Computed values

cubic double perovskite Sr2GaSbO6 was studied in r²SCAN, where its G-modulus equals 105 GPa, its elastic modulus equals 261 GPa, its Poisson ratio equals 0.25, its volumetric mass density equals 6.29 g/cm3, its B equals 171 GPa and its universal anisotropy index A^U equals 0.10. When Sr2GaSbO6 (tetragonal, I4/m) is measured, the density is 6.22 g/cm³. Within r2SCAN+D3(BJ), SnTeSe (P3m1) (3 + 3 superlattice) is found to have an average volume per atom of 29.4 Å^3/atom. W3Ni (Pm-3n) was studied in GGA-PBEsol, where its mean density of states in a window of roughly ±0.2 eV centred on EF equals 1.035 states/eV per atom. Within r2SCAN+rVV10 and r2SCAN, Se2S (C2) (remark: signs depend on the cell's orientation) is found to have a piezoelectric coefficient e14 of -0.09 C/m2, a piezoelectric coefficient e16 of -0.48 C/m2, a piezoelectric coefficient e21 of -0.48 C/m2, a piezoelectric coefficient e22 of 0.04 C/m2, a piezoelectric coefficient e23 of -0.09 C/m2 and a piezoelectric coefficient e25 of -0.02 C/m2.